Simulation summary

When ZrTcSb (I4/mmm) is calculated with r²SCAN, the energy above hull (E_hull) is 0.0 meV/atom, the crystal binding energy relative to isolated atoms is 5.38 eV atom⁻¹, the N(EF) is 0.69 per eV per atom, the Sommerfeld parameter γ from the bare DOS at EF is 4.86 mJ/(mol K²), the mass per unit volume is 8.40 g/cm3 and the formation energy with SOC is -0.546 eV atom⁻¹.
When Fe–Ta–Si amorphous alloy (64 at.% Fe, 20 at.% Ta and 16 at.% Si) is calculated with r²SCAN (remark: a learned potential made the glass; some cells are partly ordered), the S_vib(300 K) is 3.58 k_B per atom and the ZPVE is 38.0 meV/atom.
When ordered SrSn₁.₅Ge₀.₅ (Imm2, #44) is calculated with r²SCAN, the energy above hull (E_hull) is 119 meV/atom, the crystal binding energy relative to isolated atoms is 3.35 eV atom⁻¹, the N(EF) is 0.35 per eV per atom, the Sommerfeld parameter γ from the bare DOS at EF is 2.49 mJ/(mol K²), the mass per unit volume is 5.29 g/cm3 and the formation energy with SOC is -0.478 eV atom⁻¹.
When WCr₂PtC (P4/mmm, #123) (+1% biaxial strain in the (001) plane, other dimensions held) is calculated with PBEsol+DMFT, the γ is 24.085 mJ/(mol K²).